Q: What does r²SCAN give for BaCu₂Zn₃ [Cmcm, orthorhombic]?
A: The Ba 5p electron count per atom (filled states) is 6.0, the barium 5p band centre (filled states only, Fermi level at zero) is -13.85 eV, the Cu 3d electron count per atom (filled states) is 9.8, the copper 3d band centre (filled states only, Fermi level at zero) is -3.09 eV, the Zn 3d electron count per atom (filled states) is 10 and the zinc 3d band centre (filled states only, Fermi level at zero) is -7.39 eV.

Task: estimate the r2SCAN+rVV10 result for Hf₂ZrSe₆ [C2/m, monoclinic].
Answer: hole mass along an axis tilted 19° from [10−1] 2.2 m0 and hole effective mass perpendicular to that direction 0.26 m0

Task: estimate the r²SCAN result for the (121) surface plane of Mn₄Pd [I4/m, tetragonal].
Answer: E_vac − E_F 4.4 eV

Q: What does r²SCAN give for the (110) surface of GdAlO3 [Imma] (ending in half a plane of GdO over O, from the bulk band edges)?
A: The surface electron affinity (EA) is 2.0 eV.